Simulation summary

- SnGe6Si (space group I-42m): HSE06 magnetization M 0.00 μB per atom
- VS2 (vanadium sulfide) (space group P63mc): HISS+SOC (remark: not the ground state; doubtful) calculated VBM–CBM gap 0.00 eV
- CuInBr4 (space group I-4): HSE06 mean atomic volume 35.2 Å^3/atom
- C5RuSe5 (space group C2/c), at 8 GPa: rVV10 average electron effective mass 0.63 m₀
- rock-salt RaSe (space group Fm-3m): r2SCAN+rVV10 bulk elastic modulus 38 GPa
- Ni2SrTeO6 (space group R3): HSE06 calculated minimum direct band gap 3.83 eV, calculated E_gap with SO coupling 3.63 eV
- non-crystalline Ga7Ge35Se58: r2SCAN+rVV10 (remark: a learned potential made the glass) harmonic c_V at 100 K 0.224 J/(g K), harmonic c_V at 150 K 0.270 J/(g K), harmonic c_V at 200 K 0.292 J/(g K), harmonic c_V at 250 K 0.304 J/(g K), harmonic c_V at room temperature 0.311 J/(g K), harmonic c_V at 400 K 0.318 J/(g K)
- Rb3PrAc2S6 (rubidium praseodymium actinium sulfide) (space group C2/m): r2SCAN+rVV10 average electron effective mass 0.61 m₀
- monoclinic Ga2O3, Cl-Cl pair (Cl_O–Cl_O): PBE0 E_bind (Cl_O[+1] + Cl_O[+1] -> (Cl_O-Cl_O)[+2], energy released on pairing) -0.33 eV
- SrCa2Sc6O12 (strontium calcium scandium oxide) (space group P-3): r²SCAN density of states effective mass for electrons 3.1 m₀, effective conduction band density of states (300 K) 1.3e+20 cm^-3, energy offset of the second conduction band from the first 0.85 eV, hole mass 3.8 m₀, DOS effective mass m*_DOS (holes) 6.1 m₀, valence band effective density of states N_v at room temperature 3.7e+20 cm^-3
- Ca-Mg-Zn-Sn compound CaMg2Zn2Sn2 (space group R-3m): r²SCAN hyperbolic bandwidth 0.00 eV, average interband ε₂ between 800 and 2500 nm 23
- AlInAg2S2Se2 (space group C2): PET-OMat-S (machine-learned potential) mean atomic volume 25.1 Å^3/atom
- Fe-Rh-Cu-In compound FeRh4CuIn2 (space group P4/mmm): r²SCAN per-atom electron population of the occupied In(5s) states 1.1, band center ε_5s − E_F of occupied In states -6.44 eV, per-atom electron population of the occupied In(5p) states 2.2, band center ε_5p − E_F of occupied In states -3.59 eV
- magnesium germanium phosphide (110) [I-42d]/silver aluminum sulfide (110) [I-42d] stack, fit 3: r2SCAN+rVV10 with dielectric-dependent hybrid r2SCAN band edges (remark: this method missed its lab check) valence-band offset (MgGeP2 minus AgAlS2) 1.21 eV, conduction-band offset (MgGeP2 minus AgAlS2) -0.33 eV
- Co-Pd-In compound CoPd4In3 (space group P2/m), under biaxial strain of +1.6% in the (001) plane: PBEsol DOS within ~0.4 eV of E_F 0.627 states/eV per atom, largest single-site spin moment (m_max) 1.201 Bohr magnetons, ΔE vs. the undeformed cell 3.097 meV per atom, half-trace of the in-plane stress tensor (compression negative) 1.964 GPa
- type-II clathrate Ge (space group Fd-3m), conduction electrons: HSE06 maximum power factor per unit relaxation time (PF/τ) at room temperature 7.2 ×10¹⁰ W/(m K² s), maximum power factor per unit relaxation time (PF/τ) at 600 K 20 ×10¹⁰ W/(m K² s), maximum power factor per unit relaxation time (PF/τ) at 900 K 33 ×10¹⁰ W/(m K² s)
- ordered ZnS0.25Se0.75 (space group Amm2): r²SCAN length of lattice vector a 3.959 Å, lattice parameter b 7.914 Å, unit-cell edge length c 11.19 Å, volumetric mass density 5.027 g/cm³, mean NN distance 2.394 Å, shortest center-to-vertex distance in the S coordination polyhedron 2.354 Å
- Sr2AgGa2 (space group Amm2): r²SCAN unscreened Drude ħω_p 4.42 eV, lowest bare plasma energy over all polarisations 2.87 eV, lowest plasmon energy ħω_pl 10.79 eV, localized surface plasmon resonance quality factor −ε_1/ε_2 at 633 nm 0.68, solar energy absorption of an opaque layer 38 %, visible transmittance T_vis at a film thickness of 10 nm 45 %
- Sr5Ag2O8 (space group I4/mmm), at 600 K: r²SCAN a-axis lattice thermal conductivity 2.4 W/(m·K), LTC along the b-axis 2.4 W/(m·K), phonon thermal conductivity parallel to c 2.6 W/(m·K)
- MgB2C2 (space group Pnnm), holes in the valence band: r2SCAN + spin-orbit coupling thermopower S with 1e+18 carriers/cm³ at room temperature 489 μV K⁻¹, thermopower S with 1e+19 carriers/cm³ at room temperature 294 μV K⁻¹, thermopower S with 1e+20 carriers/cm³ at room temperature 126 μV K⁻¹, thermopower S with 1e+21 carriers/cm³ at room temperature 59 μV K⁻¹
- ZrPd9Sn2 (space group P4/mmm): r²SCAN second-order elastic constant C11 244 GPa, second-order elastic constant C12 137 GPa, second-order elastic constant C13 136 GPa, second-order elastic constant C33 240 GPa, second-order elastic constant C44 83.2 GPa, second-order elastic constant C66 85.8 GPa
- SrTe3O8 (space group P42/m), C substitutional on O, 8k position, fractional coordinates 0.19, 0.59, 0.19, growth optimized for forming this defect: r2SCAN with HSE06 band edges (remark: further charges may be stable) defect formation energy at mid-gap 6.26 eV
- SnZnCu2Te2Se2 (space group Fmm2): r2SCAN+rVV10 average on-site IFC (Cu) 68 N/m, average on-site IFC (Zn) 84 N/m, average on-site IFC (Sn) 154 N/m, average on-site IFC (Te) 132 N/m, average on-site IFC (Se) 121 N/m
- BiGeF5 (space group P1): r2SCAN shifted to the HSE06 gap direct optical absorption onset E_onset at 1 μm⁻¹ 5.44 eV, calculated absorption onset relative to the band gap 0.17 eV, direct optical absorption onset E_onset at 10 μm⁻¹ 5.54 eV, optical absorption coefficient for vertical transitions at a wavelength of 589 nm 0.00 per μm, theoretical maximum power conversion efficiency of a 0.5 μm thick solar cell from direct absorption 0.0 %